La4GeSbTe2 [P2/m] by r²SCAN+rVV10 → stiffness coefficient c44 49.3 GPa, stiffness coefficient c55 48.4 GPa, stiffness coefficient c66 35.8 GPa, stiffness coefficient c15 -19.7 GPa, stiffness coefficient c25 20.4 GPa, stiffness coefficient c35 0.1 GPa
hexagonal BaSi₄O₉ [P6̄c2, No. 188] by DFT-r2SCAN → stiffness coefficient c11 247 GPa, stiffness coefficient c12 77.5 GPa, stiffness coefficient c13 94.9 GPa, stiffness coefficient c33 308 GPa, stiffness coefficient c44 73.9 GPa
rhombohedral CrVO₃ [R3̄, No. 148] by r²SCAN+U → stiffness coefficient c15 -8.2 GPa
monoclinic Sr₂NiSi₂ [C2/m, No. 12] by DFT-r2SCAN → stiffness coefficient c55 30.7 GPa, stiffness coefficient c66 19.7 GPa, stiffness coefficient c15 6.7 GPa, stiffness coefficient c25 9.6 GPa, stiffness coefficient c35 -15.4 GPa
tetragonal Y₃Co₂Cu [P4/mmm, No. 123] by DFT-r2SCAN → stiffness coefficient c11 140 GPa, stiffness coefficient c12 37.0 GPa, stiffness coefficient c13 45.6 GPa, stiffness coefficient c33 132 GPa, stiffness coefficient c44 39.3 GPa, stiffness coefficient c66 39.7 GPa
orthorhombic BaIrGa₃ [Imma, No. 74] by DFT-r2SCAN → stiffness coefficient c44 27.1 GPa, stiffness coefficient c55 95.1 GPa, stiffness coefficient c66 38.7 GPa
Ca2Ni3Sn [R-3m] by DFT-r2SCAN → stiffness coefficient c11 144 GPa, stiffness coefficient c12 44.6 GPa, stiffness coefficient c13 65.4 GPa, stiffness coefficient c33 160 GPa, stiffness coefficient c44 26.7 GPa, stiffness coefficient c14 6.8 GPa
AcSc(BO3)2 [R-3] by DFT-r2SCAN → stiffness coefficient c11 272 GPa, stiffness coefficient c12 113 GPa, stiffness coefficient c13 97.5 GPa, stiffness coefficient c33 138 GPa, stiffness coefficient c44 41.7 GPa, stiffness coefficient c14 21.5 GPa